Simulation summary

TiCu6GeS8 [F-43m] by DFT-r2SCAN => shear modulus 22.7 GPa, Young's modulus 62.5 GPa, Poisson ratio 0.38, density 4.33 g/cm³, hydrostatic bulk modulus 85.9 GPa, universal anisotropy index 1.0